crystal  symmetry  system  functional  remark  result
Sn2SiS2Se4  P3m1, No. 156  -  rVV10  without LO-TO splitting  highest zone-center phonon frequency 415 cm-1
Zr3Mo4  I4/mmm  -  r2SCAN meta-GGA  -  reflectance (450 nm) 58 %; reflectance (550 nm) 60 %; reflectance (633 nm) 62 %; reflectance (650 nm) 61 %
intermetallic CeThSn6  P4/mmm, No. 123  -  r2SCAN meta-GGA  -  sizes of spin moments (with spin-orbit coupling, Ce) 0.93 μB
FePtO2 (iron platinum oxide)  R-3m, No. 166  -  r2SCAN+U  -  field gradient Vzz (Fe) 2.16 ×10²¹ V/m²; field gradient's asymmetry (Fe) 0.06; field gradient Vzz (O) 6.61 ×10²¹ V/m²; field gradient's asymmetry (O) 0.11; quadrupole coupling size (O) 4.09 MHz; highest NQR line (O) 1.23 MHz
NbNi9Sn2  P4/mmm  -  r2SCAN meta-GGA  -  volume 12.4 Å³/atom
Ba2VSe5  Cm  -  r2SCAN+rVV10  -  bulk modulus 35 GPa
SnSb4Se7  P2_1/m, No. 11  -  r2SCAN+rVV10  -  mean Bader charge (Sn) 0.94 e; mean Bader charge (Sb) 0.99 e; mean Bader charge (Se) -0.70 e
intermetallic La2CuAu  Pmn2_1, No. 31  -  r2SCAN meta-GGA  -  reflectance (450 nm) 46 %; reflectance (550 nm) 56 %; reflectance (633 nm) 63 %; reflectance (650 nm) 63 %
La3AlS6 (lanthanum aluminum sulfide)  Cmc2_1, No. 36  (1 3 1) surface  r2SCAN meta-GGA  -  surface energy 0.64 J/m2
intermetallic TiNi5Cu2  I4/mmm, No. 139  -0.8% biaxial strain in the (001) plane  r2SCAN meta-GGA  -  lattice constant a 3.568 Å; lattice constant c 13.95 Å; density 8.760 g/cm³; mean distance to the nearest neighbour 2.486 Å; shortest distance from Ti to its first shell of neighbours 2.504 Å; longest distance from Ti to its first shell of neighbours 2.523 Å
intermetallic HfMn5Al7  Imm2, No. 44  -  r2SCAN meta-GGA  -  elastic constant (C44) 62.7 GPa; elastic constant (C55) 65.1 GPa; elastic constant (C66) 88.5 GPa
Sr3TaO6  P21/c  -  r2SCAN meta-GGA  -  field gradient Vzz (Ta) -9.26 ×10²¹ V/m²; field gradient's asymmetry (Ta) 0.91; quadrupole coupling size (Ta) 710 MHz; highest NQR line (Ta) 139 MHz
CuBO2  I-42d  Cl on O's site  r2SCAN with HSE06 band edges  -  transition level above valence band (+1/0) 2.84 eV; transition level below conduction band (+1/0) 0.07 eV
Rb4BaMn3F12 (rubidium barium manganese fluoride)  Im-3m, No. 229  -  r2SCAN+U  -  volume 17.6 Å³/atom
Sr(IO3)2·H2O  C2/c, No. 15  -  r2SCAN meta-GGA  -  density 4.53 g/cm³
BaGa2O3S  Imm2  -  r2SCAN meta-GGA  -  bulk over shear modulus 1.98; longitudinal sound speed 4.93 km/s; transverse sound speed 2.71 km/s; mean sound speed 3.02 km/s; Debye temperature 347 K; minimum lattice thermal conductivity 0.86 W/(m K)
NaBaNbSe4  P21/m  -  r2SCAN+rVV10  -  distance to the next valence band 0.05 eV
SbH2Cl6  C2/c, No. 15  Sb-121 Moessbauer spectrometry  r2SCAN+rVV10  -  isomer shift against InSb (Sb) -3.35 mm/s; quadrupole coupling (Sb) -3.15 mm/s; field gradient Vzz (Sb) 7.18 ×10²¹ V/m²; field gradient's asymmetry (Sb) 0.44
intermetallic La2In  Pnma, No. 62  -  r2SCAN meta-GGA  -  site moments (In) -0.06 μB
intermetallic Zr5CuBi3  P6_3/mcm, No. 193  (11-20) surface  r2SCAN+rVV10  -  work function 4.01 eV
CaRuRhP2 (calcium ruthenium rhodium phosphide)  I-4m2, No. 119  -  HSE06 hybrid DFT  -  density of states within about 0.2 eV of the Fermi level 0.245 states/eV per atom; shear modulus (Hill average) 101.1 GPa; Young's modulus (Hill average) 246.5 GPa; elastic constant C11 312.5 GPa; elastic constant C12 120.2 GPa; elastic constant C13 78.30 GPa
LiTaSe3 (lithium tantalum selenide)  C2, No. 5  -  r2SCAN shifted to the HSE06 gap  -  theoretical onset above band gap 0.19 eV; onset of direct absorption at 10 per μm 1.43 eV; direct absorption at 589 nm 21 per μm; efficiency of an ideal solar cell 0.5 μm thick by direct absorption 27.3 %
CsCl-type YbZn  -  (1 1 0) surface, top layer YbZn, then YbZn  r2SCAN meta-GGA  -  tensile surface stress averaged over directions 0.4 N/m
B1 hafnium(IV) carbide  -  -  GGA-PBEsol  -  phonon-limited resistivity at 300 K along the best direction, with spin-orbit coupling 15.30 μΩ cm; ratio of the highest to the lowest resistivity by direction, with spin-orbit coupling 1.00; phonon-limited resistivity at 77 K by Ziman's formula, with spin-orbit coupling 1.14 μΩ cm; rise of the phonon-limited resistivity with temperature at 300 K, with spin-orbit coupling 0.513 % per K; Drude lifetime of the electrons at 300 K, with spin-orbit coupling 29.9 fs; plasma energy in PBEsol, with spin-orbit coupling 3.27 eV